Simulation summary

Compound, Symmetry, Functional, Result
NbCd2Ag, P4/mmm, mBEEF, unit cell volume 74.35 Å³; number of formula units Z 1; volume per atom 18.59 Å³
Bi8Te3, R-3m, PET-OMAD-S (machine-learned potential), "conventional cell volume (hexagonal axes, 33 atoms) 1122 Å³; volume per atom 33.99 Å³"